Simulation summary

Q: What does HSE06+SOC give for In0.4375Al0.5625P/GaAs on GaAs(001)?
A: The E$_{v}$(In$_{0.4375}$Al$_{0.5625}$P) - E$_{v}$(GaAs) is -0.803 eV, the calculated bandgap of In$_{0.4375}$Al$_{0.5625}$P is 2.177 eV and the calculated bandgap of GaAs is 1.304 eV.

Task: estimate the DFT-HSE06 result for trigonal ILuTe (P3m1, #156).
Answer: calculated smallest valence-to-conduction band separation at the same k-point 3.29 eV, calculated band gap with SOC 2.23 eV and calculated lowest direct bandgap including spin-orbit interaction 3.11 eV

Q: What does B3LYP give for a neutral indium monovacancy (VIn) in orthorhombic Al$_{2}$GaInN$_{4}$ (Amm2, #38) (32-atom cell)?
A: The calculated E$_{LUMO}$ − E$_{HOMO}$ is 1.165 eV, the net spin magnetisation per cell is 3 Bohr magnetons and the largest local magnetic moment (spin contribution) is 0.544 Bohr magnetons.

Q: What does DFT-r2SCAN give for monoclinic Au$_{2}$F$_{3}$Ta (C2/c, #15)?
A: The V/N is 16.0 A^3/atom.

Task: estimate the r²SCAN+rVV10 result for monoclinic HfNa$_{2}$Se$_{4}$Sn (P2/m, #10).
Answer: main component V$_{zz}$ of the EFG tensor at Hf -16.1 ×10²¹ V/m², EFG asymmetry parameter η at the Hf site 0.16, modulus of the hafnium nuclear quadrupole coupling e²Qq/h 1311 MHz, highest zero-field quadrupole resonance frequency of the Hf nuclei 280 MHz, main component V$_{zz}$ of the EFG tensor at Sn 2.50 ×10²¹ V/m² and EFG asymmetry parameter η at the Sn site 0.07

Task: estimate the DFT-r2SCAN result for orthorhombic Al$_{2}$Ni$_{5}$Pt (Pbam, #55).
Answer: DOS at E$_{F}$ with SOC 0.49 per eV per atom and E$_{coh}$ with spin-orbit coupling 4.89 eV per atom

Q: What does r²SCAN+rVV10 give for CsRbTiBr6 (P312)?
A: The V/N is 40.7 A^3/atom.

Task: estimate the DFT-r2SCAN result for Hf2Sn4Ta2O13 (P1) (remark: with spin-orbit coupling).
Answer: energy above the convex hull of competing phases 51 meV atom⁻¹

Q: What does vdW-DF3-opt2 give for monoclinic CuNi$_{2}$Se$_{6}$ (C2/m, #12)?
A: The electronic DOS in a window of about ±0.2 eV centered on the Fermi energy is 0.540 states/eV per atom.

Task: estimate the an optimally tuned hybrid (PBE-based) result for orthorhombic AsAuS (Pca2$_{1}$, #29).
Answer: tuned short-range Hartree–Fock exchange fraction 21.2 % and spread of the Wannier function used for tuning 3.79 Å²

Q: What does DFT-r2SCAN give for monoclinic B$_{3}$GdO$_{6}$ (C2/c, #15) (at 300 K)?
A: The a-axis phonon thermal conductivity κ$_{ph}$ is 5.3 W/(m K), the κ$_{L}$,b is 2.1 W/(m K) and the lattice thermal conductivity along the c axis is 2.7 W/(m K).

Q: What does DFT-r2SCAN give for Cu2Zn7Ga2 (C2/m) (remark: elastically unstable)?
A: The second-order elastic constant C$_{11}$ is 138 GPa, the second-order elastic constant C$_{12}$ is 61.8 GPa, the second-order elastic constant C$_{13}$ is 87.8 GPa, the second-order elastic constant C$_{22}$ is 119 GPa, the second-order elastic constant C$_{23}$ is 81.1 GPa and the second-order elastic constant C$_{33}$ is 125 GPa.

Task: estimate the r²SCAN+rVV10 result for a film of HgCdTe$_{2}$(100) [zincblende (110)] on zirconium germanate (112).
Answer: work of separation W$_{sep}$ 0.63 J/m^2, minimum distance across the interface d$_{min}$ 2.20 Å and interface dipole potential step ΔV -0.60 eV

Task: estimate the DFT-r2SCAN result for the 119Sn Mössbauer resonance in tetragonal La$_{4}$SbSn$_{2}$ (I$\bar{4}$2d, #122).
Answer: Sn isomer shift δ (vs. CaSnO$_{3}$ or SnO$_{2}$) 1.91 mm/s, tin quadrupole splitting Δ -0.40 mm/s, main component V$_{zz}$ of the EFG tensor at Sn 4.78 ×10²¹ V/m² and EFG asymmetry parameter η at the Sn site 0.31

Task: estimate the DFT-r2SCAN result for tetragonal IrNiZn$_{2}$ (P4/mmm, #123).
Answer: DOS at E$_{F}$ 0.30 per eV per atom

Q: What does DFT-r2SCAN give for tetragonal Cu$_{4}$Pd (I4/m, #87)?
A: The second-order elastic constant C$_{16}$ is -25.8 GPa.

Task: estimate the DFT-PBEsol result for tetragonal InN$_{2}$Y (I$\bar{4}$2d, #122).
Answer: elastic modulus C$_{33}$ 149.5 GPa, elastic modulus C$_{44}$ 56.12 GPa, Poisson's ratio (Voigt–Reuss–Hill average) 0.377, longitudinal sound speed in the polycrystalline material 5.410 km s⁻¹, transverse elastic wave velocity in the polycrystal 2.402 km s⁻¹ and Debye temperature derived from elastic moduli 316.1 K

Q: What does DFT-r2SCAN give for orthorhombic Au$_{2}$LaSr (Amm2, #38)?
A: The ε″ (interband, 3 eV) is 4.9 and the ε″ (interband, 5 eV) is 5.9.

Q: What does DFT-r2SCAN give for orthorhombic In$_{2}$LaRu (Cmcm, #63)?
A: The bare plasma frequency ω$_{pl}$ is 3.69 eV, the v$_{F}$,rms is 5.46 ×10⁵ m/s, the interconnect figure of merit ρλ is 20.9 ×10⁻¹⁶ Ω m², the lowest Drude plasma frequency is 2.06 eV, the largest principal plasma frequency is 4.43 eV and the best-axis ρλ is 14.7 ×10⁻¹⁶ Ω m².

Task: estimate the DFT-r2SCAN result for V2NiPt5 (Pbam).
Answer: vanadium 3d occupation number per atom 3.8, mean energy of the filled vanadium 3d states measured from the Fermi level -2.25 eV, nickel 3d occupation number per atom 8.8, mean energy of the filled nickel 3d states measured from the Fermi level -2.01 eV, platinum 5d occupation number per atom 8.9 and mean energy of the filled platinum 5d states measured from the Fermi level -4.01 eV

Q: What does r²SCAN+U give for KFe3(HPO4)2(H2PO4)F2 (C2/c)?
A: The conduction-band effective mass along b is 28 m_0.

Task: estimate the r²SCAN+rVV10 result for monoclinic BrI$_{5}$Nb (Cm, #8).
Answer: DOS at E$_{F}$ 0.079 per eV per atom

Q: What does DFT-r2SCAN give for CrNi6Zn (P4/mmm)?
A: The ε″ (interband, 3 eV) is 13 and the ε″ (interband, 5 eV) is 5.5.

Q: What does DFT-r2SCAN give for rhombohedral AlLaNiPt (R3m, #160)?
A: The DOS at E$_{F}$ is 0.60 per eV per atom.

Task: estimate the DFT-r2SCAN result for Cr2IrC (P63/mmc).
Answer: ρλ along the worst axis 19.2 ×10⁻¹⁶ Ω m²

Q: What does r²SCAN+U give for tetragonal NiO$_{2}$Rb$_{2}$ (I4/mmm, #139)?
A: The energy above hull (E$_{hull}$) is 0.0 meV atom⁻¹ and the mass per unit volume is 3.85 g/cm³.

Task: estimate the r²SCAN+rVV10 result for monoclinic MnPS$_{4}$ (C2/m, #12) (at 300 K) (remark: metallic, and in good metals electrons carry most of the heat; the lattice part leaves out scattering by electrons, so may be too high).
Answer: a-axis phonon thermal conductivity κ$_{ph}$ 8.7 W/(m K), κ$_{L}$,b 25 W/(m K) and lattice thermal conductivity along the c axis 35 W/(m K)

Q: What does r²SCAN+rVV10 give for CsLi2P (Pmmn)?
A: The conduction-band effective mass along b is 0.31 m_0, the electron effective mass m$_{e}$* along the c direction is 0.33 m_0 and the electron effective mass along a is 0.43 m_0.

Task: estimate the PBEsol+U result for AlVO4 (P2/c).
Answer: direction-averaged optical dielectric constant 6.651 and long-wavelength index of refraction (isotropic average) 2.579

Task: estimate the r²SCAN+rVV10 result for monoclinic C$_{4}$H$_{8}$Br$_{2}$O$_{2}$Zn (P2$_{1}$/c, #14).
Answer: zinc 3d occupation number per atom 10, centre of gravity of the occupied Zn 3d states with respect to the top of the valence band -5.03 eV, hydrogen 1s occupation number per atom 0.7, centre of gravity of the occupied H 1s states with respect to the top of the valence band -5.01 eV, carbon 2p occupation number per atom 2.8 and centre of gravity of the occupied C 2p states with respect to the top of the valence band -5.15 eV

Task: estimate the DFT-HSE06 result for a (111) slab of cubic LaNiSb (F$\bar{4}$3m, #216) (top layer Sb, then Ni, from the bulk band edges).
Answer: surface ionization potential 5.37 eV

Task: estimate the MVS result for rhombohedral LaMg$_{2}$NbO$_{6}$ (R3, #146).
Answer: reciprocal of the direction-averaged inverse hole effective mass 1.705 m_0